First-principles data

r2SCAN+rVV10 gives As2 Ce1 F2 O6 (No. 164) a layer exfoliation energy of 19.7 meV Å⁻², a layer exfoliation energy (ΔE_exf) of 56 meV per atom, a monolayer E_vac − E_VBM of 8.69 eV, a monolayer EA of 6.62 eV and a monolayer thickness between outermost atomic centers of 6.77 Å.
r2SCAN+U+rVV10 gives H13 Mn3 O17 P7 (No. 1) a layer exfoliation energy of 6.9 meV Å⁻².
r2SCAN+rVV10 predicts that hafnium tritelluride (No. 11) has a layer exfoliation energy of 23.6 meV Å⁻², a layer exfoliation energy (ΔE_exf) of 68 meV per atom, a monolayer density of states at the Fermi level of 0.33 per eV per atom, a work function of the layer of 5.11 eV and a monolayer thickness between outermost atomic centers of 6.73 Å.
r2SCAN+rVV10 predicts that PtS2 (R-3m) has a layer exfoliation energy of 19.4 meV Å⁻², a layer exfoliation energy (ΔE_exf) of 70 meV per atom and an exfoliation energy from a more stable stacking of 21.5 meV Å⁻².
r2SCAN+rVV10 gives Ca7 La1 N3 (No. 156) a layer exfoliation energy of 80.1 meV Å⁻², a layer exfoliation energy (ΔE_exf) of 336 meV per atom, an exfoliation energy from a more stable stacking of 82.7 meV Å⁻², a monolayer density of states at the Fermi level of 0.50 per eV per atom and a ΔV_vac across the monolayer of 0.02 eV.
r2SCAN+rVV10 gives calcium metaborate tetrahydrate (No. 2) a layer exfoliation energy of 57.0 meV Å⁻², a layer exfoliation energy (ΔE_exf) of 70 meV per atom, an exfoliation energy without layer relaxation of 71.7 meV Å⁻², a monolayer E_vac − E_VBM of 6.45 eV and a monolayer EA of 1.32 eV.
r2SCAN+rVV10 gives Br2 Cu2 P8 Se3 (No. 57) a layer exfoliation energy of 18.1 meV Å⁻², a layer exfoliation energy (ΔE_exf) of 50 meV per atom, a monolayer E_vac − E_VBM of 5.44 eV and a monolayer EA of 3.81 eV.
r2SCAN+rVV10 predicts that As2 S1 Se2 (No. 166) has a layer exfoliation energy of 20.3 meV Å⁻², a layer exfoliation energy (ΔE_exf) of 49 meV per atom, a monolayer E_vac − E_VBM of 5.47 eV and a monolayer EA of 4.47 eV.
r2SCAN+rVV10 gives Y2C (P-3m1) a layer exfoliation energy of 113.7 meV Å⁻², a layer exfoliation energy (ΔE_exf) of 429 meV per atom, an exfoliation energy from a more stable stacking of 119.1 meV Å⁻², a monolayer density of states at the Fermi level of 1.01 per eV per atom and a work function of the layer of 3.67 eV.
r2SCAN+rVV10 gives gallium telluride (No. 160) a layer exfoliation energy of 14.8 meV Å⁻², a layer exfoliation energy (ΔE_exf) of 53 meV per atom and a monolayer E_vac − E_VBM of 5.53 eV.
r2SCAN+rVV10 gives I4 Mn1 Sn1 (No. 12) a layer exfoliation energy of 12.3 meV Å⁻² and an exfoliation energy per unit area without the van der Waals term of 2.04 meV Å⁻².
r2SCAN+D4 gives Ge4SeS3 (P-1) a layer exfoliation energy of 26.7 meV Å⁻² and an exfoliation energy per unit area without the van der Waals term of 12.74 meV Å⁻².
r2SCAN+rVV10 gives Ag1 Au1 Te2 (No. 71) a layer exfoliation energy of 32.5 meV Å⁻², a layer exfoliation energy (ΔE_exf) of 145 meV per atom, a monolayer density of states at the Fermi level of 0.49 per eV per atom, a work function of the layer of 4.43 eV and a monolayer thickness between outermost atomic centers of 3.69 Å.
r2SCAN+rVV10 predicts that Se6 Ti1 Zr2 (No. 12) has a layer exfoliation energy of 19.7 meV Å⁻², a layer exfoliation energy (ΔE_exf) of 78 meV per atom, an exfoliation energy from a more stable stacking of 19.9 meV Å⁻² and a monolayer E_vac − E_VBM of 5.75 eV.
r2SCAN+rVV10 predicts that Br6 Pu2 Sc1 (No. 12) has a layer exfoliation energy of 12.7 meV Å⁻², a layer exfoliation energy (ΔE_exf) of 56 meV per atom and an exfoliation energy from a more stable stacking of 12.9 meV Å⁻².
r2SCAN+rVV10 predicts that 1T-nickel ditelluride (No. 164) has a layer exfoliation energy of 36.0 meV Å⁻² and an exfoliation energy per unit area without the van der Waals term of 16.34 meV Å⁻².
r2SCAN+rVV10 gives Br6 Na1 O2 U2 (No. 71) a layer exfoliation energy of 12.4 meV Å⁻², a layer exfoliation energy (ΔE_exf) of 55 meV per atom, a monolayer E_vac − E_VBM of 5.99 eV and a monolayer EA of 5.47 eV.
r2SCAN+rVV10 predicts that Sc1 Si1 Te3 (No. 162) has a layer exfoliation energy of 16.2 meV Å⁻², a layer exfoliation energy (ΔE_exf) of 69 meV per atom and an exfoliation energy from a more stable stacking of 16.4 meV Å⁻².
r2SCAN+rVV10 gives GeSbSe (Pnna) a layer exfoliation energy of 17.1 meV Å⁻², a layer exfoliation energy (ΔE_exf) of 82 meV per atom and a monolayer E_vac − E_VBM of 5.67 eV.
vdW-DF-cx predicts that 2H-tungsten diselenide has a layer exfoliation energy of 24.2 meV Å⁻², a depth of the highest occupied state below the vacuum level in an isolated layer of 5.22 eV, a total magnetic moment per area of an isolated single layer of 0 μB per nm², a theoretical offset of the lowest direct gap above the band gap Eg in a free-standing single layer of 0.02 eV and a theoretical band gap shift of the free-standing single layer relative to the bulk of 0.73 eV.
r2SCAN+rVV10 predicts that Fe1 Li1 N2 Na2 (No. 72) has a layer exfoliation energy of 30.0 meV Å⁻², a layer exfoliation energy (ΔE_exf) of 58 meV per atom, a monolayer density of states at the Fermi level of 0.36 per eV per atom, a work function of the layer of 2.55 eV and a monolayer thickness between outermost atomic centers of 4.45 Å.
vdW-DF3-opt2 predicts that InGa2Te3 (C2/m) has a layer exfoliation energy of 16.8 meV Å⁻², a depth of the highest occupied state below the vacuum level in an isolated layer of 5.218 eV, a total magnetic moment per area of an isolated single layer of 0 μB per nm², a theoretical offset of the lowest direct gap above the band gap Eg in a free-standing single layer of 0.00 eV and a theoretical band gap shift of the free-standing single layer relative to the bulk of 0.62 eV.
r2SCAN+rVV10 gives Ru2TeSe3 (Pm) a layer exfoliation energy of 24.0 meV Å⁻², a layer exfoliation energy (ΔE_exf) of 86 meV per atom and a ΔV_vac across the monolayer of 0.34 eV.
r2SCAN+rVV10 predicts that aluminum monotelluride (No. 194) has a layer exfoliation energy of 13.9 meV Å⁻² and an exfoliation energy per unit area without the van der Waals term of 2.54 meV Å⁻².
r2SCAN+rVV10 gives Ba1 Cu2 Sr1 (No. 164) a layer exfoliation energy of 42.4 meV Å⁻², a layer exfoliation energy (ΔE_exf) of 173 meV per atom, a monolayer density of states at the Fermi level of 0.71 per eV per atom, a ΔV_vac across the monolayer of 0.14 eV and a monolayer thickness between outermost atomic centers of 4.05 Å.
r2SCAN+rVV10 gives C18H10N4O4Zn (No. 2) a layer exfoliation energy of 32.1 meV Å⁻², a layer exfoliation energy (ΔE_exf) of 24 meV per atom, a monolayer E_vac − E_VBM of 4.60 eV and a monolayer EA of 2.44 eV.